Computed values

At the r2SCAN+rVV10 level, AsSbSn2Sr (C2/m, no. 12) shows an energy of mixing from SrSn2Sb2 and SrSn2As2 in the R-3m structure of 18.57 meV/atom.